The (11-20) face of Cs2HgK2Sb2 (space group #166) (12.2 Å film) was studied in HISS, where its surface ionization energy equals 3.1 eV.
Within r²SCAN, the (010) surface of SiSe (space group Cmc21) is found to have a surface ionization energy of 4.9 eV.
The (20-1) face of X2-lutetium oxyorthosilicate (space group #15) (top layer O, then O, from the bulk band edges) was studied in r²SCAN, where its surface ionization energy equals 6.8 eV.
An ultrathin sheet of HfSe6Sn2 was studied in r2SCAN+rVV10, where its ionization potential equals 6.2 eV.